Simulation summary

Formula & Theory & Hole conductivity effective mass (HSE06 bands) [m_e] \\
\hline
AlAs & a thermal average over PBEsol's bands (fitted to HSE06's, with spin-orbit coupling) & 0.577 \\